First-principles data

Ba2Ca2Mg3Cd (space group Cmm2), 2 + 2 superlattice | DFT (r2SCAN) | mean distance from Ca to its 8 nearest neighbours: 3.478 Å